DFT results

Formula, Space group, Functional, Result
Sc2BiS, R3m, r²SCAN, ρλ figure of merit along the worst transport axis 30.8 ×10⁻¹⁶ Ω m²
Zr2Hf3ScN6, "C2/m, #12", r²SCAN, ρλ figure of merit along the worst transport axis 14.4 ×10⁻¹⁶ Ω m²
Al2NiSi, "Pnma, #62", r²SCAN, ρλ figure of merit along the worst transport axis 20.6 ×10⁻¹⁶ Ω m²
Hf2CaP3, "P-3m1, #164", r²SCAN, ρλ figure of merit along the worst transport axis 70.7 ×10⁻¹⁶ Ω m²
Co2TbSi2, "I4/mmm, #139", r²SCAN, ρλ figure of merit along the worst transport axis 18.3 ×10⁻¹⁶ Ω m²
Ni3Sr, "R-3m, #166", r²SCAN, ρλ figure of merit along the worst transport axis 72.5 ×10⁻¹⁶ Ω m²; charge-current spin polarization P_j 56 %
AlHf4C2S, "P-6m2, #187", r²SCAN, ρλ figure of merit along the worst transport axis 67.5 ×10⁻¹⁶ Ω m²
Ba6Au2As, Pnnm, r²SCAN, ρλ figure of merit along the worst transport axis 70.4 ×10⁻¹⁶ Ω m²